DFT results

Compound	Symmetry	Method	Modulus of rigidity [GPa]	E-modulus [GPa]	Poisson ratio (ν)	ρ_calc [g/cm^3]	K [GPa]	Universal anisotropy
Na3Sb3O14As2	P21/c, #14	DFT (r2SCAN)	57.9	144	0.24	4.76	92.2	0.96